Computed values

AgPtO3 (space group Fd-3m) | r2SCAN | reflectance dip wavelength: 620 nm | reflectance at the dip: 15 %
BaPd2Si2 (space group C2/c, no. 15) | r2SCAN | lightness (L*): 75 | CIELAB a*: -2 | CIELAB yellow-blue coordinate b*: 9 | chroma C*: 9
CsAlTe2 (space group C2/c, no. 15) | PET-MAD-S 1.6 (machine-learned potential) | formation energy: -1.03 eV per atom
AuInGeSe3 (space group Cmcm, no. 63) | r2SCAN | energy above the convex hull: 101 meV atom⁻¹ | atomisation energy per atom: 3.21 eV per atom | crystal density: 7.12 g cm⁻³ | ΔEf with SOC: -0.325 eV per atom